Formula, Symmetry, System, Theory, Result, measured
SnZnRb2Te4, #121, -, r²SCAN+rVV10, zz component of the Rb electric-field-gradient tensor in its principal axis system 4.80 ×10²¹ V/m²; asymmetry parameter of the electric field gradient at Rb 0.14; magnitude of e²qQ/h at the Rb site 15.5 MHz; highest NQR transition frequency for Rb 7.77 MHz; zz component of the Zn electric-field-gradient tensor in its principal axis system -0.74 ×10²¹ V/m²; asymmetry parameter of the electric field gradient at Zn 0.00, -
Bi(0001) on TiC(001) (rock salt structure), -, -, r²SCAN+rVV10, work of separation 0.63 J m⁻²; work of adhesion Wad (at most 2γ_metal) 0.62 J m⁻²; interlayer distance at the interface 2.70 Å, -
Pb3GeO8, R-3, -, DFT-r2SCAN, lowest optical phonon frequency at Γ (imaginary shown as negative) 43.29 1/cm, -
NbMoO3BrF4, P-1, -, rev-vdW-DF2, total magnetic moment per atom 0.00 μB/atom, -
SnCdCu2Te3S, #8, -, HSE06 + spin-orbit coupling, Seebeck coefficient at zero doping and T = 300 K -441 uV/K; Seebeck coefficient at zero doping and T = 600 K -257 uV/K; Seebeck coefficient at zero doping and T = 900 K -172 uV/K, -
Ir3La2Ge, #166, -, DFT-r2SCAN, reflectance at 450 nm 52 %; reflectance at 550 nm 53 %; reflectance at 633 nm 55 %; reflectance at 650 nm 56 %, -
RuO2, Pa-3, "(111) surface, ending in 3 O over O", DFT-r2SCAN, WF 5.67 eV, "RuO2 (tetragonal, P42/mnm): work function 5.2 eV"
GaPtNaO4, #74, -, DFT-HSE06, "HSE06 lattice thermal conductivity in the a direction at 300 K from the phonon BTE 17.26 W/m-K; b-axis lattice thermal conductivity at 300 K (HSE06, phonon BTE) 27.86 W/m-K; BTE-predicted c-direction phonon thermal conductivity κph at 300 K in HSE06 19.21 W/m-K; cutoff MFP giving half of the total lattice thermal conductivity at 300 K by the BTE with the HSE06 hybrid functional 130.9 nm; directionally averaged lattice thermal conductivity κL of the isotopically pure crystal at 300 K from the HSE06 phonon BTE 21.55 W/m-K; 4ph share of the total scattering rate of heat-carrying phonons at 300 K (HSE06 phonon BTE) 3.9 %", -